DFT results

formula, space group, method, remark, formation enthalpy [eV per atom]
Hf2TaS3Se3, R3, r²SCAN-L, doubtful: it includes the strain energy of another functional's geometry, -1.4
orthorhombic CuPtAl2 intermetallic, Cmmm, N12, -, -0.6
orthorhombic zinc manganese oxide (ZnMnO2), Pmc2_1, r2SCAN meta-GGA, -, -1.8
ZrMn2Ga4, I4/mmm, r2SCAN meta-GGA, -, -0.4